First-principles data

## Rb2MgFeF6 (I4/mmm, tetragonal)
r²SCAN results
net magnetic moment per f.u.: 0.00 μB

## Sc18WMo2O36 (P-3)
r2SCANh results
net magnetic moment per f.u.: 0.00 μB

## příbramite (CuSbSe2) (Pnma, orthorhombic)
r²SCAN results
net magnetic moment per f.u.: 0.00 μB

## Sr3LaScN4 (Cm)
r²SCAN results
net magnetic moment per f.u.: 0.00 μB